DFT results

Task: estimate the r2SCAN result for Ag2AuSb4 (C2/m) (-1% biaxial strain in the (001) plane).
Answer: longest distance from Au to its first shell of neighbours 2.911 Å and strain normal to the (001) plane 1.679 %